Crystal  Space group  Method  Hole effective mass mh* harmonically averaged over directions [mₑ]
NaSrZnBi  F-43m  r²SCAN  0.203